Calculated properties

VZn3 (P4/mmm) by r²SCAN → states at the Fermi level 0.40 per eV per atom
Sr3AuAl3Si2 (P-62m) by r²SCAN → states at the Fermi level 0.15 per eV per atom
Pd8Ga2Te (Immm) by r²SCAN → states at the Fermi level 0.37 per eV per atom
Ca2Pd2ZnAl (Ibam) by r²SCAN → states at the Fermi level 0.51 per eV per atom
BaMg2In2 (P4/nmm) by r²SCAN → states at the Fermi level 0.53 per eV per atom
Ti5Fe4Ni (P4/mmm) by r²SCAN → states at the Fermi level 0.49 per eV per atom
LaPtCu (P6_3/mmc) by r²SCAN → states at the Fermi level 0.59 per eV per atom
Eu2VO4(CO3) (P-1) by r²SCAN → states at the Fermi level 0.93 per eV per atom
Hf4AlSnN2 (P-6m2) by r²SCAN → states at the Fermi level 0.33 per eV per atom
ScMgZr2C (P4/mmm) by r²SCAN → states at the Fermi level 0.46 per eV per atom
CaCu3Al2 (Cmcm) by r²SCAN → states at the Fermi level 0.36 per eV per atom
SbAs (antimony arsenide) (C2/m) by r2SCAN+rVV10 → states at the Fermi level 0.045 per eV per atom
Au8Sn3 (C2/m) by r²SCAN → states at the Fermi level 0.28 per eV per atom
V4CSe5 (C2/m) by r²SCAN → states at the Fermi level 0.25 per eV per atom
La5PtZn4 (P4/mmm) by r²SCAN → states at the Fermi level 0.79 per eV per atom
TbPtP (P-6m2) by r²SCAN → states at the Fermi level 0.37 per eV per atom
Y3Pt2Au (P4/mmm) by r²SCAN → states at the Fermi level 0.56 per eV per atom
Cs3Cd4F12 (Im-3m) by r²SCAN → states at the Fermi level 0.33 per eV per atom
Sc7C5 (C2/m) by r²SCAN → states at the Fermi level 0.40 per eV per atom
Sc8Au2C3N3 (P-3m1) by r²SCAN → states at the Fermi level 0.46 per eV per atom
Ti3CrC2As2 (P3m1) by r²SCAN → states at the Fermi level 0.42 per eV per atom
MgAu7 (Fm-3m) by r²SCAN → states at the Fermi level 0.32 per eV per atom
Y5HfAs6 (C2/m) by r²SCAN → states at the Fermi level 0.17 per eV per atom
CoNi6Rh2 (C2/m) by r²SCAN → states at the Fermi level 1.06 per eV per atom